1. PbSnSe2, sheet, 2L, θ = 180°, Pb atop Se: HISS mean density of states in a window of roughly ±0.2 eV centred on E_F 0.222 states/eV per atom
2. ordered Mo1.5W0.5N in Pmm2, orthorhombic, +2% strain along [001], no Poisson relaxation: r2SCAN mean density of states in a window of roughly ±0.2 eV centred on E_F 0.368 states/eV per atom, energy relative to the unstrained structure 8.462 meV atom⁻¹, uniaxial normal stress (compression negative) 11.06 GPa
3. Ag8Al in I4/mmm, tetragonal, (110)-plane biaxial strain: +3%: PBEsol mean density of states in a window of roughly ±0.2 eV centred on E_F 0.281 states/eV per atom, energy relative to the unstrained structure 8.121 meV atom⁻¹, mean in-plane stress σ_∥ (positive = tensile) 1.697 GPa
4. Zr3TiO in Pm-3m, cubic: AM05 mean density of states in a window of roughly ±0.2 eV centred on E_F 0.871 states/eV per atom
5. NbNi2Cu in I4/mmm, tetragonal: r2SCAN mean density of states in a window of roughly ±0.2 eV centred on E_F 0.842 states/eV per atom, avg. Fermi velocity v_F 1.857 10⁵ m/s, Drude plasma energy ħω_p averaged over directions 2.722 eV, basal-plane Drude plasma energy ħω_p 2.905 eV, ħω_p,c 2.311 eV, ⟨ρλ⟩ (orientational average) 18.77 10⁻¹⁶ Ω m²
6. Sn2TiSe4Te2 in C2/m, monoclinic, P = 6 GPa: r²SCAN+D3(BJ) mean density of states in a window of roughly ±0.2 eV centred on E_F 0.328 states/eV per atom
7. AuZn5 in P-62m, at 10 GPa: TM (remark: doubtful: the cell isn't fully relaxed) mean density of states in a window of roughly ±0.2 eV centred on E_F 0.149 states/eV per atom
8. Mg4LaY in F-43m, cubic, (110)-plane biaxial strain: -4.5%: r²SCAN+rVV10 mean density of states in a window of roughly ±0.2 eV centred on E_F 0.858 states/eV per atom
9. Mn2IrCo2PdGa2 in P-4m2, tetragonal, (001) in-plane biaxial strain of +2.4%, no out-of-plane cell relaxation: BEEF-vdW mean density of states in a window of roughly ±0.2 eV centred on E_F 0.348 states/eV per atom, spin polarisation of the electronic states near the Fermi level 53.62 %, maximum atom-resolved spin moment 3.389 μ_B
10. BaIrNiAs2 in I-4m2, (100) surface, 6.0 Å film: r2SCAN mean density of states in a window of roughly ±0.2 eV centred on E_F 0.288 states/eV per atom
11. Hf3Se4Te2 in C2/m, monoclinic, (100)-plane biaxial strain: -1.5%: r²SCAN+D3(BJ) mean density of states in a window of roughly ±0.2 eV centred on E_F 0.064 states/eV per atom, energy relative to the unstrained structure 3.110 meV atom⁻¹, mean in-plane stress σ_∥ (positive = tensile) -1.181 GPa
12. TiNi2Si6 in Immm, orthorhombic, (010) in-plane biaxial strain of +2%, no out-of-plane cell relaxation: r2SCAN mean density of states in a window of roughly ±0.2 eV centred on E_F 0.448 states/eV per atom, energy relative to the unstrained structure 9.469 meV atom⁻¹, mean in-plane stress σ_∥ (positive = tensile) 5.199 GPa